First-principles data

formula & symmetry & theory & Curie Weiss temperature [K] \\
\hline
trigonal Rb$_3$KRu$_2$O$_8$ & P$\bar{3}$m1, trigonal & r²SCAN & -20 \\
monoclinic BaYFe$_4$O$_7$ & C2, monoclinic & r²SCAN & -132 \\